Simulation summary

Crystal  Space group  Method  Electrons outside the atoms per formula unit
Be12Cr  I4/mmm  DFT (r2SCAN)  13.34
Y11Mg9Pt4  Cmmm  DFT (r2SCAN)  0.57
Hf5Nb  P-62m  DFT (r2SCAN)  0.02
Ni2Se2Y7  Imm2  DFT (r2SCAN)  0.20